{"formula": "I4̄2d CuAlTe₂(110) on top of Pm3̄m RbCaF₃(110)", "xc": "r2SCAN+rVV10 with HSE06 band edges", "valence band step from RbCaF₃ to CuAlTe₂ [eV]": 5.50, "conduction band step from RbCaF₃ to CuAlTe₂ [eV]": -1.11}
{"formula": "P3̄m1 CaMg₂N₂(101̄1) on top of I4̄2d MgGeAs₂(110)", "xc": "r2SCAN+rVV10 with HSE06 band edges", "valence band step from MgGeAs₂ to CaMg₂N₂ [eV]": -0.61, "conduction band step from MgGeAs₂ to CaMg₂N₂ [eV]": 1.19}
{"formula": "R3̄m Ca₂AsI(101̄4) on top of Pnma AlO₂H(100)", "xc": "r2SCAN+rVV10 with HSE06 band edges", "valence band step from AlO₂H to Ca₂AsI [eV]": 4.28, "conduction band step from AlO₂H to Ca₂AsI [eV]": -1.47}
{"formula": "P4₂/mnm MgF₂(110) on top of P2₁ Te₂O₅(001), coincidence cell 2", "xc": "r2SCAN+rVV10 with HSE06 band edges", "valence band step from Te₂O₅ to MgF₂ [eV]": -2.53, "conduction band step from Te₂O₅ to MgF₂ [eV]": 3.77}